monoclinic Cs<sub>3</sub>Pr<sub>2</sub>NdSe<sub>6</sub> [C2/m]
functional: r2SCAN+rVV10
NN Nd–Se separation: 2.98 Å
NN Pr–Se separation: 3.00 Å
NN Cs–Se separation: 3.59 Å

monoclinic Ti<sub>5</sub>NbC<sub>5</sub>(010) slab [C2/m], outermost layer Ti<sub>5</sub>NbC<sub>5</sub>, subsurface Ti<sub>5</sub>NbC<sub>5</sub>
functional: r2SCAN meta-GGA
WF: 3.87 eV

Ba6SnNb4O18 [R-3m], F on O's site, site 18h at 0.16 0.84 0.53, in the growth that favours it most
functional: r2SCAN with HSE06 band edges
remark: further charges may be stable
formation energy (charge +1, Fermi level at VBM): -2.66 eV
formation energy (charge 0, Fermi level at VBM): 1.29 eV

TbAsO4 [I41/amd]
functional: r2SCAN meta-GGA
modulus of rigidity: 59.3 GPa
E: 156 GPa
Poisson's ratio: 0.32
volumetric mass density: 6.23 g/cm³
inverse volume compressibility: 141 GPa
Ranganathan–Ostoja-Starzewski anisotropy index: 2.4

hexagonal V<sub>4</sub>ZnGeC<sub>2</sub>(0001) slab [P-6m2], outermost layer Zn, subsurface V and, on the other side, outermost layer V, subsurface C
functional: r2SCAN meta-GGA
average surface energy: 1.85 J m-2
azimuthally averaged mean surface stress (tensile > 0): 0.9 N/m

hexagonal Tl<sub>3</sub>OBr [P6<sub>3</sub>/mmc]
functional: r2SCAN+rVV10
∂E<sub>g</sub>/∂p: -80.4 meV/GPa
theoretical change in band gap per unit volumetric strain: 2.34 eV
theoretical dE_g^dir/d ln V: 2.34 eV
inverse volume compressibility: 29.1 GPa

BiInWO6 [P-31c]
functional: r2SCAN meta-GGA
energy separation ΔE to the next valence band: 1.11 eV

trigonal ordered Ge<sub>0.75</sub>Si<sub>0.25</sub>O<sub>2</sub> [P3<sub>2</sub>21]
functional: r2SCAN meta-GGA
volumetric mass density: 3.88 g/cm³
E<sub>compound</sub> − E<sub>competing</sub> phases: 51 meV atom⁻¹
crystal binding energy relative to isolated atoms: 5.32 eV/atom

hexagonal PdWP<sub>2</sub> [P6<sub>3</sub>/mmc], sulfur atom occupying a phosphorus lattice site, 1 of 16 replaced
functional: r2SCAN+SOC
substitutional energy: -0.01 eV

tetragonal Co<sub>2</sub>ZrSi<sub>2</sub> [I4/mmm], arsenic atom occupying a silicon lattice site, 1 of 10 replaced
functional: HSE06 hybrid DFT
density of electronic states g(E) within roughly 0.4 eV on either side of the Fermi level: 0.302 states/eV per atom

Fe3Ge [Pm-3m], Bi substituting for Ge, 1 in 8
functional: r2SCAN meta-GGA
density of electronic states g(E) within roughly 0.4 eV on either side of the Fermi level: 0.494 states/eV per atom
DOS spin polarization near E<sub>F</sub>: -11.86 %
total spin moment m<sub>s</sub> of the cell: 61.06 μ_B
largest local spin magnetic moment μ<sub>spin</sub>: 2.629 μ_B

LuMg2Cr3S8 [R-3m]
functional: r2SCAN meta-GGA
absolute value of eQV_zz/h at the magnesium nucleus: 0.886 MHz
highest nuclear quadrupole resonance frequency of magnesium: 0.266 MHz
zz component of the Cr electric-field-gradient tensor in its principal axis system: 1.57 ×10²¹ V/m²
η<sub>Q</sub>(Cr): 0.37
absolute value of eQV_zz/h at the chromium nucleus: 5.70 MHz
highest nuclear quadrupole resonance frequency of chromium: 2.91 MHz

tetragonal Ca<sub>2</sub>MnRh<sub>4</sub>Ge<sub>3</sub> [P-4m2]
functional: r2SCAN meta-GGA
g(E<sub>F</sub>): 0.38 per eV per atom

tetragonal Ta<sub>4</sub>NiB [P4/mcc]
functional: r2SCAN meta-GGA
tantalum 5d density of states at the Fermi energy per eV per tantalum atom: 0.49
nickel 3d density of states at the Fermi energy per eV per nickel atom: 0.38
boron 2p density of states at the Fermi energy per eV per boron atom: 0.077

Si<sub>91</sub>C<sub>9</sub> glass (density 2.411 g/cm³)
functional: r2SCAN meta-GGA
remark: a learned potential made the glass
ε(0): 18.228

NaSrBr2Cl [Cmcm]
functional: r2SCAN+rVV10
absolute value of eQV_zz/h at the strontium nucleus: 15.5 MHz
highest nuclear quadrupole resonance frequency of strontium: 2.55 MHz
zz component of the Br electric-field-gradient tensor in its principal axis system: -5.21 ×10²¹ V/m²
η<sub>Q</sub>(Br): 0.07
absolute value of eQV_zz/h at the bromine nucleus: 38.9 MHz
highest nuclear quadrupole resonance frequency of bromine: 19.5 MHz